DFT-HSE06 predicts that a magnesium dopant on a copper site in lisiguangite (BiCuPtS3) (remark: further charges may be stable) has a transition level ε(+/0) measured from the VBM of 1.28 eV and a transition level ε(+/0) measured down from the CBM of 0.00 eV.

DD-RSH-CAM predicts that Cl vacancy in WO2Cl2 [Pmc21] (remark: further charges may be stable) has a transition level ε(+/0) measured from the VBM of 3.26 eV and a transition level ε(+/0) measured down from the CBM of 1.38 eV.

r2SCAN with HSE06 band edges gives a nitrogen dopant on an oxygen site in low quartz (SiO2) a transition level ε(+/0) measured from the VBM of 1.38 eV, a transition level ε(+/0) measured down from the CBM of 6.40 eV, a transition level ε(0/−) measured from the VBM of 3.79 eV and a transition level ε(0/−) measured down from the CBM of 3.99 eV.

DFT-HSE06 gives B on Si's site next to Se on Si's site in diamond cubic Si [Fd-3m] a transition level ε(+/0) measured from the VBM of 0.87 eV and a transition level ε(+/0) measured down from the CBM of 0.27 eV.

DFT-HSE06 gives a calcium dopant on a hafnium site complexed with a niobium dopant on a hafnium site in baddeleyite-type HfO2 a transition level ε(−/2−) measured from the VBM of 4.28 eV, a transition level ε(−/2−) measured down from the CBM of 1.41 eV, a transition level ε(2−/3−) measured from the VBM of 5.04 eV and a transition level ε(2−/3−) measured down from the CBM of 0.64 eV.

DD-RSH-CAM predicts that an oxygen vacancy in NaBr·2H2O [P2_1/c] (at (0.21, 0.69, 0.83) on a 4e lattice site) (remark: further charges may be stable) has a transition level ε(2+/0) measured from the VBM of 2.66 eV and a transition level ε(2+/0) measured down from the CBM of 5.55 eV.

r2SCAN+rVV10 with HSE06 band edges gives a silver dopant on a mercury site in CsLiHgTe2 [I-4m2] (remark: further charges may be stable) a transition level ε(0/−) measured from the VBM of 0.26 eV and a transition level ε(0/−) measured down from the CBM of 1.24 eV.

DD-RSH-CAM gives N on Se's site in Zn3GaAlSe6 [R3] (site 9b at 0.0 0.34 0.13) (remark: further charges may be stable) a transition level ε(0/−) measured from the VBM of 0.68 eV and a transition level ε(0/−) measured down from the CBM of 2.44 eV.

DFT-r2SCAN gives a chlorine dopant on an oxygen site complexed with a lithium dopant on a gallium site in beta-Ga2O3 (remark: the host may rearrange around Cl_O–Li_Ga(+2)) a transition level ε(2+/+) measured from the VBM of -0.49 eV.

r2SCAN+rVV10 with HSE06 band edges predicts that a native vanadium interstitial in alphaII-VO(PO4) (remark: further charges may be stable) has a transition level ε(2+/+) measured from the VBM of 1.73 eV and a transition level ε(2+/+) measured down from the CBM of 1.38 eV.

DFT-HSE06 predicts that a hydrogen vacancy in C19H13BrO3S [P-1] (Wyckoff 2i, at 0.44 0.95 0.29 in direct coordinates) has a transition level ε(+/0) measured from the VBM of 0.45 eV, a transition level ε(+/0) measured down from the CBM of 3.07 eV, a transition level ε(0/−) measured from the VBM of 2.38 eV and a transition level ε(0/−) measured down from the CBM of 1.14 eV.

r2SCAN with HSE06 band edges gives an iodine dopant on a tellurium site in Nb3Sb2Te5 [I-43m] (12d site (0.25, 0.5, 0)) a transition level ε(+/0) measured from the VBM of 1.24 eV and a transition level ε(+/0) measured down from the CBM of 0.01 eV.